Calculated properties

DFT-r2SCAN gives InCl [Cmcm] an electron density-of-states effective mass of 0.50 m₀, an electron effective mass along the lightest direction (r2SCAN) of 0.19 m₀, a maximum directional electron effective mass of 0.40 m₀, a splitting between the lowest and next conduction bands at the conduction band minimum of 1.38 eV, a valence-band DOS effective mass of 0.73 m₀ and a hole effective mass in the lightest direction of 0.21 m₀.

r2SCAN+rVV10 gives Mg2P2Se6 [R-3] an electron density-of-states effective mass of 2.98 m₀, an electron effective mass in the lightest direction of 0.44 m₀, a splitting between the lowest and next conduction bands at the conduction band minimum of 0.17 eV, a valence-band DOS effective mass of 3.94 m₀, a hole effective mass in the lightest direction of 0.65 m₀ and a vertical energy spacing from the valence band edge to the next band below of 0.48 eV.

r2SCAN+rVV10 gives BiSbBr2 [C2/m] an electron density-of-states effective mass of 0.78 m₀, an electron effective mass in the lightest direction of 0.17 m₀, a maximum directional electron effective mass of 2.71 m₀, a splitting between the lowest and next conduction bands at the conduction band minimum of 0.43 eV, a valence-band DOS effective mass of 0.44 m₀ and a hole effective mass in the lightest direction of 0.29 m₀.

DFT-r2SCAN gives Al2Te5 [C2/m] an electron density-of-states effective mass of 0.60 m₀, an electron effective mass in the lightest direction of 0.32 m₀, a maximum directional electron effective mass of 1.94 m₀, a splitting between the lowest and next conduction bands at the conduction band minimum of 0.56 eV, a valence-band DOS effective mass of 1.41 m₀ and a hole effective mass in the lightest direction of 0.24 m₀.

r2SCAN+rVV10 predicts that Na4CuAgSb2 [C2/m] has an electron density-of-states effective mass of 0.41 m₀, an electron effective mass in the lightest direction of 0.19 m₀, a maximum directional electron effective mass of 0.76 m₀, a splitting between the lowest and next conduction bands at the conduction band minimum of 0.15 eV, a valence-band DOS effective mass of 0.58 m₀ and a hole effective mass in the lightest direction of 0.41 m₀.

r2SCAN+rVV10 gives Lu2CBr2 [R-3m] an electron density-of-states effective mass of 2.19 m₀, an electron effective mass in the lightest direction of 0.34 m₀, a maximum directional electron effective mass of 11.25 m₀, a splitting between the lowest and next conduction bands at the conduction band minimum of 3.60 eV, a valence-band DOS effective mass of 3.15 m₀ and a hole effective mass in the lightest direction of 1.07 m₀.

DFT-r2SCAN predicts that Li3FeN2 [Ibam] has an electron density-of-states effective mass of 7.42 m₀, an electron effective mass in the lightest direction of 2.56 m₀, a maximum directional electron effective mass of 17.06 m₀, a splitting between the lowest and next conduction bands at the conduction band minimum of 0.19 eV, a valence-band DOS effective mass of 8.75 m₀ and a hole effective mass in the lightest direction of 3.08 m₀.

DFT-r2SCAN gives CrSBr [Pmmn] an electron density-of-states effective mass of 3.63 m₀, an electron effective mass in the lightest direction of 0.25 m₀, a maximum directional electron effective mass of 28.58 m₀, a splitting between the lowest and next conduction bands at the conduction band minimum of 0.00 eV, a valence-band DOS effective mass of 1.00 m₀ and a hole effective mass in the lightest direction of 0.49 m₀.

DFT-r2SCAN predicts that MoTeSe [P63mc] has an electron density-of-states effective mass of 1.90 m₀, an electron effective mass in the lightest direction of 0.55 m₀, a maximum directional electron effective mass of 0.59 m₀, a splitting between the lowest and next conduction bands at the conduction band minimum of 0.68 eV, a valence-band DOS effective mass of 1.17 m₀ and a hole effective mass in the lightest direction of 0.94 m₀.

r2SCAN+rVV10 predicts that ordered AlSb0.2As0.8 [Imm2] has an electron density-of-states effective mass of 0.44 m₀, an electron effective mass in the lightest direction of 0.26 m₀, a maximum directional electron effective mass of 0.65 m₀, a splitting between the lowest and next conduction bands at the conduction band minimum of 0.78 eV, a valence-band DOS effective mass of 0.90 m₀ and a hole effective mass in the lightest direction of 0.14 m₀.

DFT-r2SCAN predicts that AgAuBr2Cl2 [C2/c] has an electron density-of-states effective mass of 1.51 m₀, an electron effective mass in the lightest direction of 0.66 m₀, a maximum directional electron effective mass of 3.96 m₀, a splitting between the lowest and next conduction bands at the conduction band minimum of 0.52 eV, a valence-band DOS effective mass of 8.33 m₀ and a hole effective mass in the lightest direction of 1.46 m₀.

r2SCAN+rVV10 gives Sb2SeS2 [R3m] an electron density-of-states effective mass of 0.31 m₀, an electron effective mass in the lightest direction of 0.23 m₀, a maximum directional electron effective mass of 0.76 m₀, a splitting between the lowest and next conduction bands at the conduction band minimum of 0.83 eV, a valence-band DOS effective mass of 0.62 m₀ and a hole effective mass in the lightest direction of 0.45 m₀.